Q: What does DFT (r2SCAN) give for K2PdF5 (P4/mmm)?
A: The ΔE_hull is 27 meV atom⁻¹, the cohesion energy is 3.61 eV per atom and the crystallographic density Dx is 3.29 g/cm^3.

Q: What does DFT (r2SCAN) give for BaSr3In (P2_1/c)?
A: The ΔE_hull is 42 meV atom⁻¹, the cohesion energy is 2.20 eV per atom and the crystallographic density Dx is 3.45 g/cm^3.

Q: What does r2SCAN+U give for Rb3U2O7 (Cmcm)?
A: The ΔE_hull is 27 meV atom⁻¹ and the crystallographic density Dx is 6.54 g/cm^3.

Q: What does DFT (r2SCAN) give for Rb4HfO4 (P-1)?
A: The ΔE_hull is 0.0 meV atom⁻¹, the cohesion energy is 4.53 eV per atom, the crystallographic density Dx is 4.73 g/cm^3 and the ΔHf (incl. SOC) is -2.225 eV per atom.

Q: What does DFT (r2SCAN) give for PrYCu2O2S2 (P4mm) (remark: 4f levels left out)?
A: The ΔE_hull is 27 meV atom⁻¹ and the crystallographic density Dx is 5.92 g/cm^3.

Measurements on IrS2 (Pnma) find a cohesive energy of 4.77 eV per atom, a density of 8.43 g/cm³ (300 K) and a formation enthalpy of -138 kJ/mol.
Task: estimate the DFT (r2SCAN) result for IrS2 (Pnma).
Answer: ΔE_hull 0.0 meV atom⁻¹, cohesion energy 4.86 eV per atom, crystallographic density Dx 8.43 g/cm^3 and ΔHf (incl. SOC) -0.517 eV per atom

Q: What does DFT (r2SCAN) give for CsLiLa2O4 (Cmcm)?
A: The ΔE_hull is 0.0 meV atom⁻¹, the cohesion energy is 5.61 eV per atom and the crystallographic density Dx is 5.62 g/cm^3.

Q: What does r2SCAN+rVV10 give for KTlCuBr6 (P1)?
A: The ΔE_hull is 44 meV atom⁻¹, the cohesion energy is 2.62 eV per atom, the crystallographic density Dx is 4.54 g/cm^3 and the ΔHf (incl. SOC) is -0.802 eV per atom.

Task: estimate the r2SCAN+rVV10 result for CsRbTlCl3 (P2_1/m).
Answer: ΔE_hull 42 meV atom⁻¹, cohesion energy 3.22 eV per atom, crystallographic density Dx 4.07 g/cm^3 and ΔHf (incl. SOC) -1.876 eV per atom

Measurements on NaCrS2 (R-3m) find a density of 3.3 g/cm³ (caswellsilverite, calculated from cell, X-ray).
Task: estimate the DFT (r2SCAN) result for O3-type NaCrS2 (R-3m).
Answer: ΔE_hull 0.0 meV atom⁻¹, cohesion energy 3.89 eV per atom and crystallographic density Dx 3.23 g/cm^3

Q: What does r2SCAN+rVV10 give for Fr2Ag2ZrSe4 (C222)?
A: The ΔE_hull is 0.0 meV atom⁻¹, the crystallographic density Dx is 6.16 g/cm^3 and the ΔHf (incl. SOC) is -1.138 eV per atom.

Task: estimate the r2SCAN+U result for jarosite-type RbFe3(SeO4)2(OH)6.
Answer: ΔE_hull 0.0 meV atom⁻¹ and crystallographic density Dx 3.71 g/cm^3

Task: estimate the r2SCAN+U+rVV10 result for Cs2AgCrCl6 double perovskite (Fm-3m).
Answer: ΔE_hull 0.0 meV atom⁻¹ and crystallographic density Dx 4.06 g/cm^3

Task: estimate the r2SCAN+rVV10 result for SrCa2CdBr8 (P2/m).
Answer: ΔE_hull 38 meV atom⁻¹, cohesion energy 3.61 eV per atom and crystallographic density Dx 3.93 g/cm^3

Task: estimate the r2SCAN+rVV10 result for AgCuInGaTe4 (I-4).
Answer: ΔE_hull 5 meV atom⁻¹, cohesion energy 3.19 eV per atom, crystallographic density Dx 6.00 g/cm^3 and ΔHf (incl. SOC) -0.310 eV per atom

Task: estimate the r2SCAN+rVV10 result for La2ONAt (C2/m).
Answer: ΔE_hull 0.0 meV atom⁻¹, crystallographic density Dx 6.95 g/cm^3 and ΔHf (incl. SOC) -2.392 eV per atom

Q: What does r2SCAN+rVV10 give for Rb2NpTaS6 (R-3m)?
A: The ΔE_hull is 117 meV atom⁻¹, the cohesion energy is 4.72 eV per atom, the crystallographic density Dx is 4.90 g/cm^3 and the ΔHf (incl. SOC) is -1.389 eV per atom.

Task: estimate the r2SCAN+U result for CuMoO4 (P-1).
Answer: ΔE_hull 17 meV atom⁻¹ and crystallographic density Dx 4.84 g/cm^3

Task: estimate the r2SCAN+rVV10 result for Fr4H3F (Pm-3m).
Answer: ΔE_hull 5 meV atom⁻¹, crystallographic density Dx 6.11 g/cm^3 and ΔHf (incl. SOC) -0.877 eV per atom

Task: estimate the r2SCAN+U result for Li2CaNiF6 (R3).
Answer: ΔE_hull 56 meV atom⁻¹ and crystallographic density Dx 3.38 g/cm^3

Task: estimate the r2SCAN+U result for BaTi8O16 (C2/c).
Answer: ΔE_hull 3 meV atom⁻¹ and crystallographic density Dx 4.20 g/cm^3

Q: What does DFT (r2SCAN) give for TlIn2IO8 (Cmmm)?
A: The ΔE_hull is 5 meV atom⁻¹, the cohesion energy is 3.61 eV per atom, the crystallographic density Dx is 7.40 g/cm^3 and the ΔHf (incl. SOC) is -1.017 eV per atom.

Task: estimate the DFT (r2SCAN) result for Rb3ThF7 (Cm).
Answer: ΔE_hull 26 meV atom⁻¹, cohesion energy 4.97 eV per atom, crystallographic density Dx 4.26 g/cm^3 and ΔHf (incl. SOC) -3.672 eV per atom

Q: What does DFT (r2SCAN) give for Li2AcReN4 (Pmn2_1)?
A: The ΔE_hull is 0.0 meV atom⁻¹, the cohesion energy is 5.13 eV per atom, the crystallographic density Dx is 7.31 g/cm^3 and the ΔHf (incl. SOC) is -0.952 eV per atom.

Q: What does r2SCAN+U+rVV10 give for Cs3TlMn2Cl8 (P-3m1)?
A: The ΔE_hull is 81 meV atom⁻¹, the crystallographic density Dx is 3.47 g/cm^3 and the ΔHf (incl. SOC) is -1.816 eV per atom.

Q: What does DFT (r2SCAN) give for BaLaMgTaO6 (F-43m)?
A: The ΔE_hull is 58 meV atom⁻¹, the cohesion energy is 6.60 eV per atom, the crystallographic density Dx is 7.35 g/cm^3 and the ΔHf (incl. SOC) is -3.331 eV per atom.

As measured, SrSiO3 (hexagonal SrSiO3) has a density of 3.65 g/cm³ (single crystal).
Q: What does DFT (r2SCAN) give for SrSiO3 (Pm-3m)?
A: The ΔE_hull is 278 meV atom⁻¹, the cohesion energy is 5.99 eV per atom and the crystallographic density Dx is 5.55 g/cm^3.

Q: What does DFT (r2SCAN) give for Ag2CrV2S6 (C2/m)?
A: The ΔE_hull is 34 meV atom⁻¹, the cohesion energy is 4.13 eV per atom and the crystallographic density Dx is 4.26 g/cm^3.

Task: estimate the r2SCAN+rVV10 result for Rb3PrEr2S6 (C2/m) (remark: 4f levels left out).
Answer: ΔE_hull 8 meV atom⁻¹ and crystallographic density Dx 4.67 g/cm^3

Task: estimate the r2SCAN+rVV10 result for Cs2NbOCl5 (I4mm).
Answer: ΔE_hull 0.0 meV atom⁻¹, cohesion energy 4.18 eV per atom and crystallographic density Dx 3.53 g/cm^3

Q: What does DFT (r2SCAN) give for PdPtF6 (P2_1/c)?
A: The ΔE_hull is 11 meV atom⁻¹, the cohesion energy is 3.39 eV per atom, the crystallographic density Dx is 6.37 g/cm^3 and the ΔHf (incl. SOC) is -1.532 eV per atom.

Q: What does r2SCAN+rVV10 give for Sr2LaPaS6 (R3)?
A: The ΔE_hull is 65 meV atom⁻¹, the cohesion energy is 5.56 eV per atom, the crystallographic density Dx is 4.30 g/cm^3 and the ΔHf (incl. SOC) is -2.224 eV per atom.